crystal & symmetry & case & functional & remark & result & experimental value \\
\hline
rhombohedral AlScN₂ & R3m & biaxial ε∥ = -0.75%, (101̄0) plane & DFT-PBEsol & - & static k value 11.1 & - \\
tetragonal Zr₃Bi₂Lu₃O₈ & P4/mmm & - & DFT (r2SCAN) & - & total magnetic moment per atom 0.00 μ_B/atom & - \\
cubic ZnMn₂Mg & F4̄3m & - & DFT (r2SCAN) & - & formation energy -0.04 eV atom⁻¹ & - \\
rhombohedral CaCN₂ & R3̄m & at the lattice parameters of CdCN₂ & DFT-PBEsol & - & minimum optical phonon frequency ω_min at the Γ point (imaginary modes negative) 284.5 cm-1 & - \\
monoclinic GaNaSi₂N₄ & Pc & - & hybrid DFT (HSE06) & - & theoretical band-gap energy 4.17 eV & - \\
Ge, doped with 10^19.95 cm⁻³ Ga and 10^19.3 cm⁻³ As, grown at 650 °C & - & - & VASP (PBEsol with hybrid band edges) & in holes, at the solubility limit & log10 of the doping limit in cm⁻³ 20.44 & - \\
tetragonal FeCsO₂ & I4̄ & - & r²SCAN+U & - & theoretical density 4.82 g/cm^3; E_hull (compound itself excluded from the hull) 153 meV atom⁻¹ & - \\
ZrSiC2 & P3m1 & - & DFT-PBEsol & without LO-TO splitting & highest-frequency Γ mode without LO–TO splitting 766 cm-1 & - \\
orthorhombic WMoC₂ & Pmc2₁ & SL with (m, n) = (2, 2) & DFT (r2SCAN) & - & average DOS within approximately ±0.4 eV of the Fermi level 0.173 states/eV per atom & - \\
tetragonal ZrO₂ & P4₂/nmc & under uniaxial strain of +1% in the [001] direction & CHGNet 0.3.0 (machine-learned potential) & - & minimum optical phonon frequency ω_min at the Γ point (imaginary modes negative) 110.4 cm-1 & - \\
α-BeO & - & -1.5% biaxial (0001) strain at constant perpendicular cell length & DFT-PBEsol & - & nearest-neighbor distance averaged over all atoms 1.626 Å; minimum distance from O to its nearest neighbors 1.626 Å; first-shell O bond distance (max.) 1.645 Å & - \\
orthorhombic WO₃ & P2₁2₁2₁ & - & hybrid DFT (HSE06) & - & theoretical band-gap energy 3.18 eV & WO3 (phase not stated): band gap 2.6 eV (direct) \\